| formula | space group | theory | result |
|---|---|---|---|
| Li2 O8 P2 V1 | No. 14 | r2SCAN+U shifted to the HSE06 gap | refractive index at 589 nm (at 27° from c) 1.67; refractive index at 589 nm (along b) 1.74; refractive index at 589 nm (at 34° from a) 1.74 |
| B4 K1 O6 | No. 148 | r²SCAN | volume 11.0 Å³ per atom |